formula	space group	theory	formation energy [eV per atom]	experiment
V5GeSi2	I4/mcm	r2SCAN	-0.53	-
SrCa3Ge2	Pmc21	r2SCAN	-0.72	-
monoclinic NaCuTeSe3	P2_1/m, No. 11	r²SCAN+rVV10	-0.37	-
tetragonal PdPb2	I4/mcm, No. 140	r2SCAN	-0.21	-
LiCuTe	F-43m	r²SCAN+rVV10	-0.54	-
tetragonal Sr2Ag4SnGe3	P-4m2, No. 115	r2SCAN	-0.29	-
orthorhombic KH4B5C2O8	Pma2, No. 28	r2SCAN	-1.81	-
tetragonal ZnBeSe2	I-42d, No. 122	HSE06	-0.89	-
Mo2SnC	P-6m2	r2SCAN	0.21	-
anatase (titanium dioxide)	-	r2SCAN	-3.33	formation enthalpy = -939.7 kJ/mol (anatase, 298 K)
orthorhombic MgNiGe2	Cmcm, No. 63	r2SCAN	-0.19	-
tetragonal HfIn2Al	I-4m2, No. 119	r²SCAN+SOC	-0.20	-
alpha-tin selenide	Pnma, No. 62	OFR2	-0.44	formation enthalpy = -0.46 eV/atom (298.15 K)
orthorhombic La5AgTe4	Immm, No. 71	r²SCAN+rVV10	-1.49	-
tetragonal SnCdSeTe	P4mm, No. 99	SevenNet-l3i5 (machine-learned potential)	-0.37	-
rhombohedral ordered Mo0.5W1.5O3	R3, No. 146	HSE06	-1.53	-